Calculated properties

Compound & Space group & Theory & Result \\
\hline
WMg6 & Fm-3m & DFT (LDA) & cell volume 588.5 Å³; number of formula units Z 4 \\
Pd2Au8InSn & P-1 & hybrid DFT (HSE06) & cell volume 212.4 Å³; number of formula units Z 1; volume per atom 17.70 Å³ \\
Ga2AsSb & R3m, rhombohedral & DFT (LDA) & cell volume (hexagonal axes) 600.1 Å³; number of formula units Z 6 \\
SnSi3 & Pm, monoclinic & DFT-PBEsol & cell volume 278.9 Å³; number of formula units Z 3 \\
Pt3PdGeSi3 & Pm, monoclinic & DFT (r2SCAN) & cell volume (Z = 1) 122.7 Å³ \\
Pd4Cu3 & C2/m, monoclinic & DFT (r2SCAN) & cell volume 193.3 Å³; number of atoms in the cell 14; volume per atom 13.81 Å³ \\
NiSeS & P213 & DFT (r2SCAN) & cell volume 201.7 Å³; number of formula units Z 4 \\
Fe2O(PO4) & C2/c & hybrid DFT (HSE06) & cell volume 357.8 Å³; number of formula units Z 4 \\
MnSn & P213 & PET-OMat-S (machine-learned potential) & cell volume (Z = 4) 144.8 Å³ \\
RbLiZnO2 & I-4m2, tetragonal & DFT (r2SCAN) & cell volume (10 atoms) 139.9 Å³ \\
Hf5Sn3 & P63/mcm & DFT (r2SCAN) & cell volume (16 atoms) 349.1 Å³; volume per atom 21.82 Å³ \\
NiS2O6F2 & R-3 & r²SCAN+U+rVV10 & cell volume (hexagonal axes, 33 atoms) 422.1 Å³ \\
Pr2Co6Al19 & C2/m, monoclinic & DFT (r2SCAN) & cell volume (Z = 4) 1673 Å³; volume per atom 15.49 Å³ \\
Pd7Pt6Cu19 & Fm-3m, cubic & DFT (r2SCAN) & cell volume (128 atoms) 1665 Å³; volume per atom 13.01 Å³ \\
Rb5AgO2Te & P4/mmm & mBEEF & cell volume (9 atoms) 316.4 Å³ \\
NiPt5GeSi5 & Pm, monoclinic & DFT-PBE & cell volume (12 atoms) 175.5 Å³ \\